With r2SCAN+rVV10, we obtain for K2SrBr4 (Pbam) a bulk modulus of 18 GPa.

Calculations on Y3Ni4Al2 (C2/m) with r2SCAN yield an interband ε2 (0.5 eV) of 88, an interband ε2 (0.75 eV) of 50, an interband ε2 (1 eV) of 30, an interband ε2 (1.25 eV) of 22, an interband ε2 (1.5 eV) of 20 and an interband ε2 (2 eV) of 17.

Calculations on NbCoSi (F-43m) with LDA yield a shear modulus (Hill average) of 119.4 GPa, a Young's modulus (Hill average) of 303.3 GPa, an elastic constant C11 of 382.1 GPa, an elastic constant C12 of 139.3 GPa, an elastic constant C44 of 118.0 GPa and a Poisson's ratio (Hill average) of 0.270.

With r2SCAN, we obtain for RhBO3 (R-3c) a strongest infrared line of 1250 cm-1, a strongest infrared line's intensity of 2575 km/mol, a total infrared intensity of 3399 km/mol and a highest polar longitudinal frequency of 1330 cm-1.

Calculations on conduction electrons in CaSeF6 (R-3) with r2SCAN with spin–orbit coupling yield a highest power factor over relaxation time (300 K) of 16 ×10¹⁰ W/(m K² s), a highest power factor over relaxation time (600 K) of 20 ×10¹⁰ W/(m K² s) and a highest power factor over relaxation time (900 K) of 18 ×10¹⁰ W/(m K² s).

Calculations on a CoV/a-HfSiO4 stack with r2SCAN with HSE06 band edges (remark: a learned potential made the glass; doubtful) yield a hole barrier of 4.62 eV.

With HSE06 with spin–orbit coupling, we obtain for holes in lithium aluminum nitride (Ia-3) a Seebeck coefficient at 300 K (doping 1e+18 per cm³) of 743 μV/K, a Seebeck coefficient at 300 K (doping 1e+19 per cm³) of 545 μV/K, a Seebeck coefficient at 300 K (doping 1e+20 per cm³) of 347 μV/K and a Seebeck coefficient at 300 K (doping 1e+21 per cm³) of 153 μV/K.

Calculations on cubic FeCo (110)/rhombohedral BaGeF6 (01-12) with r2SCAN+rVV10 (remark: this method failed a lab check: work of separation) yield a work of separation of 0.592 J/m².